First-principles data

Q: What does r2SCAN meta-GGA give for CaMgGe (Pnma, no. 62) (at 600 K)?
A: The lattice contribution to the thermal conductivity along a within one grain of size 100 nm is 1.9 W/m·K, the b-axis lattice thermal conductivity of a single 100 nm grain is 2.0 W/m·K and the c-axis lattice thermal conductivity of a single 100 nm grain is 1.9 W/m·K.

Task: estimate the r2SCAN meta-GGA result for Sr4Zr4O11 (Pm, no. 6) (at 300 K).
Answer: lattice contribution to the thermal conductivity along a within one grain of size 100 nm 2.3 W/m·K, b-axis lattice thermal conductivity of a single 100 nm grain 1.8 W/m·K and c-axis lattice thermal conductivity of a single 100 nm grain 2.3 W/m·K

Task: estimate the r2SCAN meta-GGA result for BaAgB9O15 (R3c, no. 161) (at 300 K).
Answer: lattice contribution to the thermal conductivity along a within one grain of size 100 nm 0.95 W/m·K and b-axis lattice thermal conductivity of a single 100 nm grain 0.95 W/m·K

Task: estimate the r²SCAN+rVV10 result for AgInGa4Te8 (C2, no. 5) (at 300 K).
Answer: lattice contribution to the thermal conductivity along a within one grain of size 100 nm 1.4 W/m·K, b-axis lattice thermal conductivity of a single 100 nm grain 1.5 W/m·K and c-axis lattice thermal conductivity of a single 100 nm grain 1.4 W/m·K

Q: What does r2SCAN meta-GGA give for CaSnIrO6 (P-31c, no. 163) (at 600 K)?
A: The lattice contribution to the thermal conductivity along a within one grain of size 100 nm is 3.5 W/m·K, the b-axis lattice thermal conductivity of a single 100 nm grain is 3.5 W/m·K and the c-axis lattice thermal conductivity of a single 100 nm grain is 1.6 W/m·K.

Q: What does r2SCAN meta-GGA give for K2PbO3 (P63/mcm, no. 193) (at 300 K)?
A: The lattice contribution to the thermal conductivity along a within one grain of size 100 nm is 2.9 W/m·K, the b-axis lattice thermal conductivity of a single 100 nm grain is 2.9 W/m·K and the c-axis lattice thermal conductivity of a single 100 nm grain is 1.8 W/m·K.

Task: estimate the r²SCAN+rVV10 result for In2AlAs3 (I-4m2, no. 119) (at 600 K).
Answer: lattice contribution to the thermal conductivity along a within one grain of size 100 nm 4.3 W/m·K, b-axis lattice thermal conductivity of a single 100 nm grain 4.3 W/m·K and c-axis lattice thermal conductivity of a single 100 nm grain 2.4 W/m·K

Q: What does r2SCAN meta-GGA give for CaAlGeF (P4/nmm, no. 129) (at 600 K)?
A: The lattice contribution to the thermal conductivity along a within one grain of size 100 nm is 2.9 W/m·K, the b-axis lattice thermal conductivity of a single 100 nm grain is 2.9 W/m·K and the c-axis lattice thermal conductivity of a single 100 nm grain is 0.99 W/m·K.